Q: What does r²SCAN give for tetragonal Au₅GeSb₄ [I4/mmm, #139]?
A: The distance to the convex hull is 69 meV atom⁻¹, the cohesive energy of the solid is 3.09 eV per atom, the D(E_F) is 0.46 per eV per atom, the bare Sommerfeld coefficient is 10.8 mJ/(mol K²), the ρ is 11.39 g/cm^3 and the energy of formation including the spin-orbit interaction is 0.026 eV per atom.

Q: What does PBEsol+DMFT give for monoclinic MoTaC₂ [P2, #3]?
A: The γ_el is 6.712 mJ/(mol K²).

Q: What does r2SCAN+U give for orthorhombic VTi₂O₆ [Pnnm, #58]?
A: The lattice vibrational entropy at 50 K is 5.4 J/(mol K), the lattice vibrational entropy at 100 K is 26.1 J/(mol K), the lattice vibrational entropy at 200 K is 85.5 J/(mol K), the lattice vibrational entropy at 298 K is 144.0 J/(mol K), the lattice vibrational entropy at 600 K is 275.4 J/(mol K) and the lattice vibrational entropy at 1000 K is 384.3 J/(mol K).

Q: What does r²SCAN give for monoclinic Bi₂WTi₈ [C2/m, #12]?
A: The distance to the convex hull is 98 meV atom⁻¹, the cohesive energy of the solid is 4.60 eV per atom, the D(E_F) is 0.49 per eV per atom, the bare Sommerfeld coefficient is 12.8 mJ/(mol K²), the ρ is 7.93 g/cm^3 and the energy of formation including the spin-orbit interaction is -0.021 eV per atom.